When vanadium aluminium carbide (R-3m) is calculated with RPA@r2SCAN, the energy relative to the P63/mmc structure is 84.26 meV/atom.